[revPBE+D3(BJ)] Cs2Li2Br3Cl (space group P4mm): unit cell volume = 261.2 Å³, number of atoms in the cell = 8, volume per atom = 32.65 Å³
[r2SCAN meta-GGA] SrAg3 (space group Pmmn): unit-cell volume = 194.6 Å³, number of formula units Z = 2, volume per atom = 24.33 Å³
[r2SCAN meta-GGA] ZnAl2TiN4 (space group Pc): unit cell volume (16 atoms) = 178.7 Å³
[r2SCAN meta-GGA] AgSnF6 (space group P-1) (remark: doubtful: two programs disagree under PBEsol): cell volume V = 117.1 Å³, number of atoms in the cell = 8
[r2SCAN meta-GGA] Mg2SiGeN4 (space group Pc): cell volume V (16 atoms) = 178.5 Å³
[DFT (PBEsol)] La2PtAu (space group Amm2): unit cell volume (8 atoms) = 203.3 Å³, volume per atom = 25.42 Å³
[r2SCAN meta-GGA] Mo3TcC2 (space group Pc): conventional cell volume = 146.5 Å³, number of formula units Z = 2
[MACE-MPA-0 (machine-learned potential)] Pb2SbPO6 (space group Pmm2): unit cell volume = 156.5 Å³, number of atoms in the cell = 10
[HSE06 hybrid DFT] AlB2 (space group P6/mmm): cell volume V = 25.37 Å³, number of formula units Z = 1
[HSE06+D3(BJ)] P2Te3 (space group C2/m): volume of the conventional unit cell (10 atoms) = 237.6 Å³, volume per atom = 23.76 Å³
[r2SCAN meta-GGA] Sn3GeSi2 (space group P-1): unit cell volume (12 atoms) = 329.1 Å³
[r2SCAN meta-GGA] HfSn2GeO8 (space group Cmm2): unit cell volume (24 atoms) = 276.0 Å³, volume per atom = 11.50 Å³
[r2SCAN meta-GGA] Rh3Si2Te4 (space group P21/c): volume of the unit cell (18 atoms) = 365.8 Å³
[SevenNet-0 (machine-learned potential)] Rb2PbO3 (space group Cmcm): unit cell volume (24 atoms) = 514.4 Å³
[HSE12s] Rb2LiIrCl6 (space group I4/m) (remark: doubtful): unit cell volume = 490.4 Å³, number of formula units Z = 2
[r2SCAN meta-GGA] Ag3SbI2F6 (space group C2/m): conventional cell volume (Z = 2) = 504.5 Å³, volume per atom = 21.02 Å³